MoSb2O6 in P-1, no. 2 / r2SCANh / conventional cell volume 514.1 Å³ / number of formula units Z 4 / volume per atom 14.28 Å³
C11H11N3O in P2_1, no. 4 / r2SCAN+rVV10 / volume of the unit cell 473.2 Å³ / number of formula units Z 2 / volume per atom 9.100 Å³
CaAg2Au2 in I4/mmm / DFT-r2SCAN / cell volume 212.9 Å³ / number of formula units Z 2
NdCo2B2 in P21/c / DFT-r2SCAN / unit-cell volume 249.4 Å³ / number of atoms in the cell 20 / volume per atom 12.47 Å³
Hf2GeSiO8 in I-4, no. 82 / DFT-r2SCAN / volume of the conventional unit cell (24 atoms) 240.7 Å³
CaMg2Bi2 in P-3m1, no. 164 / r2SCAN+rVV10 / unit cell volume 148.6 Å³ / number of atoms in the cell 5 / volume per atom 29.72 Å³
YAgTeSe in P2/m, no. 10 / MACE-MPA-0 (machine-learned potential) / conventional cell volume (Z = 2) 217.7 Å³ / volume per atom 27.21 Å³
Sr2RuZnO6 in I4/m, no. 87 / DFT-HSE06 / unit cell volume (20 atoms) 243.8 Å³
Mg3AuAg2 in P4/mmm / DFT-PBEsol / volume of the conventional unit cell (Z = 1) 105.3 Å³
Ti3WAl8 in Amm2, no. 38 / DFT-PBEsol / volume of the conventional unit cell (24 atoms) 368.2 Å³ / volume per atom 15.34 Å³
columbite calcium metaniobate / vdW-DF3-opt2 / cell volume 451.4 Å³ / number of formula units Z 4
In2Ga2AsSc3N8 in Pm, no. 6 / SevenNet-l3i5 (machine-learned potential) (remark: doubtful: it relaxed to a cell whose proportions differ from the given one's by over 8%) / unit-cell volume (16 atoms) 224.8 Å³
SbGa2Al4P7 in Imm2, no. 44 / DFT-PBEsol / unit cell volume (28 atoms) 602.5 Å³
Ca2LaGeN in P4/mmm, no. 123 / SevenNet-0 (machine-learned potential) / cell volume (Z = 1) 116.4 Å³
Y10PN in P2/m, no. 10 / DFT-r2SCAN / unit cell volume (12 atoms) 351.2 Å³ / volume per atom 29.26 Å³
Ru3Nb3CN5 in P4mm / DFT-r2SCAN / cell volume 126.6 Å³ / number of formula units Z 1
wurtzite GaAs in P63mc / DFT-PBEsol / unit-cell volume (Z = 2) 90.75 Å³
ZnSe in P63mc / DFT-r2SCAN / cell volume V (Z = 10) 454.7 Å³ / volume per atom 22.74 Å³
LuAgMgTe3 in R3m, no. 160 / DFT-r2SCAN / unit cell volume (hexagonal axes, 18 atoms) 574.2 Å³
HfZr3Zn2 in P4mm / DFT-r2SCAN / unit-cell volume 121.1 Å³ / number of atoms in the cell 6 / volume per atom 20.19 Å³
iridium trifluoride in R-3c, no. 167 / DFT-PBE / conventional cell volume (hexagonal axes) 308.3 Å³ / number of atoms in the cell 24 / volume per atom 12.85 Å³
Cd2Si2PSb2As in C2 / r2SCAN+SOC / unit cell volume 419.8 Å³ / number of atoms in the cell 16
Pt3NiS8 in R-3m, no. 166 / r2SCAN+D3(BJ) / cell volume (hexagonal axes, Z = 3) 686.3 Å³ / volume per atom 19.06 Å³
CsCuI3 in P6_3/mmc, no. 194 / PET-OMat-S (machine-learned potential) / cell volume V 387.6 Å³ / number of formula units Z 2